BC8 silicon | SG4 | volume of the conventional unit cell (16 atoms) 282.0 Å³
Mg$_2$Rh$_9$Ir (P4/mmm) | r2SCAN | volume of the unit cell 169.1 Å³ | number of formula units Z 1
BeGa2SiN4 (I-4) | r2SCAN | conventional cell volume (Z = 2) 155.8 Å³
BaBi$_2$ZrO$_6$ (R-3) | MACE-MPA-0 (machine-learned potential) | unit cell volume (hexagonal axes) 544.0 Å³ | number of formula units Z 3
In$_3$Ga$_4$SbAs$_6$ (Cm) | r2SCAN | conventional cell volume 727.2 Å³ | number of formula units Z 2
NbMo$_2$Se$_2$Te$_4$ (P-6m2) | r²SCAN+rVV10 | unit cell volume 227.4 Å³ | number of formula units Z 1
strontium (Fm-3m) | AM05 | cell volume V (4 atoms) 213.6 Å³ | volume per atom 53.41 Å³
Tl$_2$O$_2$ClBr (Pmm2) | MACE-MPA-0+D3(BJ) (machine-learned potential) | cell volume 139.7 Å³ | number of atoms in the cell 6
LiBa$_2$Sr$_2$AlMo$_2$O$_{12}$ (I4$_1$/amd) | r2SCAN | cell volume V 1981 Å³ | number of atoms in the cell 160
FePd$_3$Al$_4$ (P4/mmm) | SOGGA | unit cell volume 106.4 Å³ | number of atoms in the cell 8
HfTi$_2$O (Cmmm) | r2SCAN | volume of the conventional unit cell (Z = 2) 116.0 Å³
Pt$_2$NiSi$_6$ (P-3m1) | rSCAN | cell volume V (9 atoms) 135.6 Å³